First-principles data

## K2PtI2Br4 (I4/mmm)
r2SCAN+rVV10 results
volume of the conventional unit cell (18 atoms): 587.0 Å³
volume per atom: 32.61 Å³

## BaSr2Mg2O5 (C2/m)
TM results
volume of the conventional unit cell: 296.8 Å³
number of formula units Z: 2

## NaMoF6 (Fm-3m)
r2SCAN meta-GGA results
volume of the conventional unit cell (Z = 4): 572.8 Å³

## gadolinium vanadate (GdVO4) (I41/amd, #141)
PET-OMat-S (machine-learned potential) results
volume of the conventional unit cell (Z = 4): 341.8 Å³

## magnesia (MgO) (Fm-3m, #225)
PET-OMAD-S (machine-learned potential) results
volume of the conventional unit cell (Z = 4): 75.06 Å³
volume per atom: 9.383 Å³

## gallium antimonide (GaSb) (P42/mnm, #136)
r2SCAN meta-GGA results
volume of the conventional unit cell (Z = 4): 244.3 Å³

## Li4Re4O7SF16 (Pm, #6)
r2SCAN+rVV10 results
volume of the conventional unit cell (32 atoms): 399.7 Å³
volume per atom: 12.49 Å³

## TiNbMoN3 (Imm2)
TPSS results
volume of the conventional unit cell (12 atoms): 123.4 Å³